Simulation summary

ZrNbMoIr [No. 216]
functional: r²SCAN
states at the Fermi level per eV per atom of its element (Zr 4d): 0.21
states at the Fermi level per eV per atom of its element (Nb 4d): 0.36
states at the Fermi level per eV per atom of its element (Mo 4d): 0.25
states at the Fermi level per eV per atom of its element (Ir 5d): 0.25

RhPd3In4 [No. 123]
functional: r²SCAN
states at the Fermi level per eV per atom of its element (Rh 4d): 0.80
states at the Fermi level per eV per atom of its element (Pd 4d): 0.19
states at the Fermi level per eV per atom of its element (In 5s): 0.060
states at the Fermi level per eV per atom of its element (In 5p): 0.27

Cs3Mn2I8 [No. 166]
functional: r2SCAN+U+rVV10
states at the Fermi level per eV per atom of its element (Mn 3d): 0.30
states at the Fermi level per eV per atom of its element (I 5p): 0.78

LaZrIn6 [No. 123]
functional: r²SCAN
states at the Fermi level per eV per atom of its element (La 5d): 0.33
states at the Fermi level per eV per atom of its element (La 4f): 0.13
states at the Fermi level per eV per atom of its element (Zr 4d): 0.72
states at the Fermi level per eV per atom of its element (In 5s): 0.079
states at the Fermi level per eV per atom of its element (In 5p): 0.19

ZrNb3Ga2C2 [No. 156]
functional: r²SCAN
states at the Fermi level per eV per atom of its element (Zr 4d): 0.58
states at the Fermi level per eV per atom of its element (Nb 4d): 0.62
states at the Fermi level per eV per atom of its element (Ga 4s): 0.008
states at the Fermi level per eV per atom of its element (Ga 4p): 0.17
states at the Fermi level per eV per atom of its element (C 2p): 0.062

LaCuGa4 [No. 63]
functional: r²SCAN
states at the Fermi level per eV per atom of its element (La 5d): 0.43
states at the Fermi level per eV per atom of its element (La 4f): 0.12
states at the Fermi level per eV per atom of its element (Cu 3d): 0.10
states at the Fermi level per eV per atom of its element (Ga 4s): 0.080
states at the Fermi level per eV per atom of its element (Ga 4p): 0.23

Li8HgGa2 [No. 166]
functional: r²SCAN
states at the Fermi level per eV per atom of its element (Hg 5d): 0.008
states at the Fermi level per eV per atom of its element (Ga 4s): 0.064
states at the Fermi level per eV per atom of its element (Ga 4p): 0.79

Sr2In2Ge3 [No. 12]
functional: r²SCAN
states at the Fermi level per eV per atom of its element (Sr 4d): 0.22
states at the Fermi level per eV per atom of its element (In 5s): 0.014
states at the Fermi level per eV per atom of its element (In 5p): 0.11
states at the Fermi level per eV per atom of its element (Ge 4s): 0.011
states at the Fermi level per eV per atom of its element (Ge 4p): 0.53